DFT results

When Fr2EuP2O7 [C2/c] is calculated with r²SCAN, the closest P–O contact distance is 1.52 Å, the closest Eu–O contact distance is 2.50 Å and the closest Fr–O contact distance is 3.12 Å.
When CdCoIO6 [P312] is calculated with r²SCAN, the closest Co–O contact distance is 1.90 Å, the closest I–O contact distance is 1.90 Å and the closest Cd–O contact distance is 2.31 Å.
We ran r²SCAN on HfTi2NiCu2Al3 [Amm2] and found that its closest Cu–Al contact distance is 2.40 Å, its closest Ni–Al contact distance is 2.44 Å, its closest Ti–Ni contact distance is 2.58 Å and its closest Hf–Ni contact distance is 2.67 Å.
When anhydrous calcium tartrate [C2/c] is calculated with r²SCAN+rVV10, the closest H–O contact distance is 0.99 Å, the closest H–C contact distance is 1.09 Å, the closest C–O contact distance is 1.25 Å and the closest Ca–O contact distance is 2.37 Å.